Calculated properties

| crystal | symmetry | method | real part of the relative permittivity at 633 nm | optical dielectric constant (imaginary part, 633 nm) |
|---|---|---|---|---|
| Sn3Pd4Ba2As | #115 | r2SCAN | -8.4 | 10 |
| Co3CaGe2 | #191 | r2SCAN | -1.3 | 14 |
| Y3CaSe4 | #65 | r2SCAN | -2.8 | 1.7 |
| Zr5Sb3N | P63/mcm | r2SCAN | 0.75 | 19 |